Simulation summary

Ca5Cu3 (I4/mcm) by DFT (r2SCAN) → unscreened free-carrier plasma energy ħω_p 3.20 eV, minimum unscreened ħω_p over polarizations 3.02 eV, lowest plasmon frequency 9.60 eV, plasmonic quality factor −ε1/ε2 at 633 nm 1.3, solar absorptance αs (opaque) 29 %, visible light transmittance of a 10 nm film 48 %
Ni6B2As (Immm) by DFT (r2SCAN) → unscreened free-carrier plasma energy ħω_p 3.39 eV, minimum unscreened ħω_p over polarizations 3.05 eV, lowest plasmon frequency 21.63 eV, plasmonic quality factor −ε1/ε2 at 633 nm 0.24, solar absorptance αs (opaque) 39 %, visible light transmittance of a 10 nm film 27 %
Ba6PtAu5 (Cmmm) by DFT (r2SCAN) → unscreened free-carrier plasma energy ħω_p 4.63 eV, minimum unscreened ħω_p over polarizations 4.42 eV, lowest plasmon frequency 8.96 eV, solar absorptance αs (opaque) 50 %, visible light transmittance of a 10 nm film 52 %, width of the hyperbolic region 0.00 eV
Sc2HfS4 (Cmmm) by DFT (r2SCAN) → unscreened free-carrier plasma energy ħω_p 4.28 eV, minimum unscreened ħω_p over polarizations 3.93 eV, lowest plasmon frequency 1.95 eV, photon-energy span of the clear window above the plasmon 0.00 eV, solar absorptance αs (opaque) 56 %, visible light transmittance of a 10 nm film 86 %
La4SbAsS2 (P2/m) by r2SCAN+rVV10 → unscreened free-carrier plasma energy ħω_p 3.52 eV, minimum unscreened ħω_p over polarizations 3.34 eV, lowest plasmon frequency 1.39 eV, photon-energy span of the clear window above the plasmon 0.00 eV, solar absorptance αs (opaque) 62 %, visible light transmittance of a 10 nm film 56 %
EuVF6 (R-3) by r2SCAN+U → unscreened free-carrier plasma energy ħω_p 0.46 eV, lowest plasmon frequency 0.71 eV, photon-energy span of the clear window above the plasmon 5.80 eV, solar absorptance αs (opaque) 95 %, visible light transmittance of a 10 nm film 99 %, interband ε2 averaged over 800–2500 nm 0.41
Pd6BiSe (R-3m) by DFT (r2SCAN) → unscreened free-carrier plasma energy ħω_p 4.27 eV, minimum unscreened ħω_p over polarizations 3.93 eV, solar absorptance αs (opaque) 40 %, visible light transmittance of a 10 nm film 24 %, width of the hyperbolic region 0.00 eV, interband ε2 averaged over 800–2500 nm 39
Pt3InSb2 (Cmcm) by DFT (r2SCAN) → unscreened free-carrier plasma energy ħω_p 5.29 eV, minimum unscreened ħω_p over polarizations 4.95 eV, lowest plasmon frequency 15.19 eV, plasmonic quality factor −ε1/ε2 at 633 nm 0.60, solar absorptance αs (opaque) 33 %, visible light transmittance of a 10 nm film 29 %